Calculated properties

crystal & symmetry & system & theory & remark & result & measured \\
\hline
AlC$_{4}$NSi$_{4}$ & #31 & - & Boltzmann equation in r2SCAN+rVV10 & - & average relative linewidth ⟨Γ/ω⟩ at 300 K from the r2SCAN phonon Boltzmann equation 0.14 %; average κ$_{L}$ at 300 K (BTE, r2SCAN) 285.71 W/mK; average lattice thermal conductivity at 300 K for a grain size of 20 nm (r2SCAN+rVV10) 30.29 W/mK & - \\
At$_{2}$Cd & #122 & - & PBEsol & - & incompressibility 9 GPa & - \\
Zn$_{11}$Zr$_{3}$ & #71 & - & r2SCAN & - & interband part of Im ε(ω) at a photon energy of 0.5 eV 68; interband part of Im ε(ω) at a photon energy of 0.75 eV 46; interband part of Im ε(ω) at a photon energy of 1 eV 39; interband part of Im ε(ω) at a photon energy of 1.25 eV 32; interband part of Im ε(ω) at a photon energy of 1.5 eV 23; interband part of Im ε(ω) at a photon energy of 2 eV 17 & - \\
AlFeMnW & #216 & ε$_{biax}$ = +1% in the (001) plane & r2SCAN & without LO-TO splitting & highest Γ-point phonon frequency 363 cm-1 & - \\
GaNbO4 & C2/m & (100) surface, ending in O over Nb, from the bulk band edges & r2SCAN & - & surface ionization potential (IP) 10.1 eV & - \\
YOBr on MgAl2S4 & - & - & HSE06 with r2SCAN's spin-orbit shift & - & theoretical band gap E$_{g}$ of the bottom layer 3.02 eV; theoretical band gap E$_{g}$ of the top layer 5.89 eV & - \\
Sc3ZrSi8 & Pmm2 & - & r2SCAN & - & V$_{zz}$(Zr) 1.04 ×10²¹ V/m²; η$_{Q}$(Zr) 0.94; Zr quadrupolar coupling magnitude 4.42 MHz; highest Zr NQR frequency 1.18 MHz & - \\
BaMg2O3 & Immm & - & r2SCAN & - & STH level depth 1.48 eV; E$_{ST}$(h⁺) 0.38 eV & - \\
mercuric iodide (HgI$_{2}$) & #141 & - & r2SCAN+rVV10 & - & hull distance 0.0 meV per atom; atomization energy per atom 1.54 eV/atom; crystallographic density D$_{x}$ 6.25 g cm⁻³; formation energy with SOC -0.328 eV/atom & HgI2 (P42/nmc): cohesive energy 91.1 kcal/mol (298 K); HgI2 (red, P42/nmc): formation enthalpy -105 kJ/mol (298.15 K); HgI2 (α (red, tetragonal), P42/nmc): density 6.3 g/cm³ \\
HfSeS/WSSe vdW heterojunction & - & - & r2SCAN+rVV10 with HSE06 band edges & this method failed a lab check: barrier for holes & E$_{v}$(bottom layer) - E$_{v}$(top layer) 0.897 eV & - \\
β′-Mg$_{9}$Si$_{5}$ & - & n-type carriers & HSE06+SOC & - & maximum S²σ/τ at 300 K 14 ×10¹⁰ W/(m K² s); maximum S²σ/τ at 600 K 37 ×10¹⁰ W/(m K² s); maximum S²σ/τ at 900 K 59 ×10¹⁰ W/(m K² s) & - \\
MgGaAlGeAs4 & I-4 & - & r2SCANh & - & average volume per atom 24 Å^3/atom & - \\
C$_{8}$H$_{6}$Cl$_{2}$HgN$_{4}$ & #13 & - & r2SCAN+rVV10 & - & band gap pressure coefficient -26.3 meV/GPa; theoretical volumetric deformation potential of the energy gap 0.50 eV; theoretical derivative of the smallest direct gap with respect to ln V 0.34 eV; incompressibility K 19.1 GPa & - \\
lanthanum disilicide (LaSi$_{2}$) & #186 & - & PBEsol & - & electron-phonon resistivity at 300 K 28 uOhm cm & LaSi2 (tetragonal, I41/amd): resistivity 236 μΩ cm \\
Au$_{3}$Ge$_{4}$PtSr$_{2}$ & #115 & - & r2SCAN & - & average volume per atom 21 Å^3/atom & - \\
CaO$_{8}$SrY$_{4}$ & #38 & ε$_{biax}$ = -1.2% in the (001) plane & r2SCAN & - & maximum first-shell bond length around calcium 2.304 Å; out-of-plane strain normal to (001) 0.835 % & - \\
Rb$_{2}$SnTe$_{4}$Zn & #121 & uniaxial [001] strain of -1.5% & HSE06 & - & electron effective mass 0.34 m_0 & - \\
antimony telluroiodide (SbTeI) & #12 & calculated at 300 K & r2SCAN+rVV10 & - & κ$_{lat}$ (a axis) 0.46 W/mK; κ$_{L}$,b 2.3 W/mK; lattice thermal conductivity κ$_{l}$ in the c direction 0.58 W/mK & - \\
CuIrTa & #44 & - & r2SCAN & - & incompressibility 255 GPa & - \\
CuLiP$_{6}$Si$_{4}$ & #8 & - & PBEsol & - & average volume per atom 18 Å^3/atom & - \\
AcBr$_{6}$NaRb$_{2}$ & #14 & - & r2SCAN+rVV10 & - & Rb 4p PDOS per atom integrated over occupied states 6.0; centroid of the occupied Rb 4p PDOS (E$_{VBM}$ = 0) -8.71 eV; Ac 6d PDOS per atom integrated over occupied states 1.7; Ac 5f PDOS per atom integrated over occupied states 0.4; centroid of the occupied Ac 5f PDOS (E$_{VBM}$ = 0) -0.45 eV; Br 4p PDOS per atom integrated over occupied states 5.5 & - \\
B$_{5}$Ga$_{2}$N$_{6}$P & #160 & ε$_{biax}$ = +1% in the (0001) plane & r2SCAN & - & cell parameter a 2.879 Å; unit-cell edge length c 49.21 Å; crystallographic density D$_{x}$ 4.349 g cm⁻³; mean distance to the closest neighbouring atom 1.639 Å; shortest B nearest-neighbour distance 1.505 Å; maximum first-shell bond length around boron 1.743 Å & - \\
MgSSeZn & #156 & - & r2SCAN & - & powder d$_{eff}$ 5.72 pm/V; maximum second-order NLO coefficient d for co-polarized fundamental and SH waves 8.35 pm/V; Miller δ 0.095 pm/V & - \\
AlAs$_{8}$Ga$_{7}$ & #216 & point defect V$_{As}$, Wyck. 16e, frac. coords 0.88 0.88 0.88, defect's lowest-energy growth limit & r2SCAN with HSE06 band edges & further charges may be stable & formation energy at the VBM for charge state +3 2.02 eV; formation energy at the VBM for charge state +2 2.11 eV; formation energy at the VBM for charge state +1 2.09 eV; formation energy at the VBM for charge state 0 2.90 eV; formation energy at the VBM for charge state -1 3.61 eV; formation energy at the VBM for charge state -2 4.89 eV & - \\